Mg₅Cd [P-62m] was studied in PBE, where its calculated E_gap equals 0.0 eV. pyrite-type NiAs₂ [Pa-3] was studied in r²SCAN+rVV10, where its calculated E_gap equals 0.0 eV. Measurements on NiAs2 (β, rammelsbergite, marcasite type, Pnnm) find a band gap of 0.05 eV (ceramic, approximate thermal gap from 400-500 K data, sintered sample, resistivity versus temperature). Within r2SCAN, Nb₂W₂CN [P4mm] is found to have a calculated E_gap of 0.0 eV. Within PBEsol, Ce₂Ru₃Pt₃B₄ [P6/mmm] (-0.75% strain applied along the [0001] axis) is found to have a calculated E_gap of 0.0 eV.